[r2SCAN+rVV10] NbVF6 in R-3: largest site-resolved magnetic moment = 2.10 μB, Js = 0.44 T, energy change from FM to the most stable non-FM ordering = 8 meV per magnetic atom
[HSE06 hybrid DFT] LaSc2CrTe6 in Cmc21: largest site-resolved magnetic moment = 3.34 μB, Js = 0.11 T, energy change from FM to the most stable non-FM ordering = 0.0 meV per magnetic atom